{"compound": "SrCaCo(PO4)2", "space_group": "P-1", "system": "at 600 K", "method": "r²SCAN+U", "frequency below which heat is carried (50%) [cm-1]": 52, "frequency below which heat is carried (90%) [cm-1]": 217}
{"compound": "Sb2Se3", "space_group": "P21/c", "system": "temp. 300 K", "method": "r²SCAN+rVV10", "frequency below which heat is carried (50%) [cm-1]": 29, "frequency below which heat is carried (90%) [cm-1]": 59}